{"compound": "PdSe2", "space_group": "Fd-3m", "method": "BLYP", "remark": "doubtful: it includes the strain energy of another functional's geometry", "relative energy vs. the Pnnm polymorph [meV atom⁻¹]": -21.96}